DFT results

When electron self-trapping in Sr₂GeO₄ (Pna2₁, #33) is calculated with r²SCAN, the self-trapping energy E_ST is 0.57 eV, the E_c − E_t is 2.86 eV, the strain energy of the distorted lattice is 2.29 eV and the hopping barrier is 0.57 eV.
When a self-trapped hole (STH) in C₁₀Cl₈ (P2₁/c, #14) is calculated with r²SCAN+rVV10 (remark: no self-trapped carrier was found), the self-trapping energy E_ST is 0.00 eV.